Within PBEsol, BaGd2Te3 (C2/m) is found to have a volume of the conventional unit cell of 390.5 Å³ and a number of atoms in the cell of 12.
Within r²SCAN+U, Ni4TeO8 (P-1) is found to have a volume of the conventional unit cell (Z = 1) of 145.3 Å³.
Mn4NiCu4 (I4/mmm) was studied in r²SCAN, where its volume of the conventional unit cell (18 atoms) equals 228.1 Å³ and its volume per atom equals 12.67 Å³.
Nb6AsP5 (Imm2) was studied in PBEsol, where its volume of the conventional unit cell equals 379.2 Å³ and its number of formula units Z equals 2.
Within r²SCAN, ZrRu3Al2 (Cmmm) is found to have a volume of the conventional unit cell of 175.7 Å³ and a number of formula units Z of 2.
Zn2MgCdS3Se (Pm) was studied in WC, where its volume of the conventional unit cell equals 176.6 Å³, its number of formula units Z equals 1 and its volume per atom equals 22.07 Å³.
TiZr2S3Se3 (P3m1) was studied in vdW-DF3-opt2, where its volume of the conventional unit cell (9 atoms) equals 203.1 Å³ and its volume per atom equals 22.57 Å³.
Within r²SCAN, Ni3Al5 (C2/m) is found to have a volume of the conventional unit cell of 206.7 Å³ and a number of formula units Z of 2.
rock-salt GeSe (Fm-3m) was studied in PBE, where its volume of the conventional unit cell (8 atoms) equals 181.3 Å³.
Within PBEsol, CdSc2O4 (R3m) is found to have a volume of the conventional unit cell (hexagonal axes) of 558.0 Å³ and a number of formula units Z of 6.
CuFe2O2F4 (P42/mnm) was studied in r²SCAN+rVV10, where its volume of the conventional unit cell equals 194.0 Å³, its number of atoms in the cell equals 18 and its volume per atom equals 10.78 Å³.
Na2InAlSe4 (I-4) was studied in HSE06, where its volume of the conventional unit cell equals 455.5 Å³ and its number of formula units Z equals 2.